First-principles data

crystal & symmetry & method & remark & formation energy from the elements [eV/atom] & experiment \\
\hline
beta-divanadium nitride & - & DFT-r2SCAN & - & -1.1 & formation enthalpy = -264.5 kJ/mol (298 K) \\
Sc$_2$AgAu$_3$ & P4mm, #99 & DFT-r2SCAN & - & -0.7 & - \\
WNi$_2$ & P6/mmm, #191 & DFT-r2SCAN & - & 0.0 & - \\
Sc$_3$CuO & Pm$\bar{3}$m, #221 & DFT-HSE06 & - & -1.3 & - \\
V$_4$Cr & I4/m, #87 & SevenNet-l3i5 (machine-learned potential) & - & -0.1 & - \\
Ba$_2$Sr$_5$Ca$_6$ & Pbam, #55 & DFT-r2SCAN & - & 0.1 & - \\
MgLuScIn & F$\bar{4}$3m, #216 & SG4 & - & -0.3 & - \\
Hf$_2$ZnAl & Pmmm, #47 & DFT-HSE06 & doubtful: it includes the strain energy of another functional's geometry & -0.2 & - \\
LiSi$_2$P$_3$ & Cmc2$_1$, #36 & LAK & - & -0.4 & - \\
LiNiNpS3 & P21/m & DFT-r2SCAN & - & -1.4 & - \\
Ba3AuO & C2/m & r2SCAN+rVV10 & - & -1.3 & - \\
ordered CdSe$_{0.2}$Te$_{0.8}$ & Imm2, #44 & DFT-PBEsol & - & -0.4 & - \\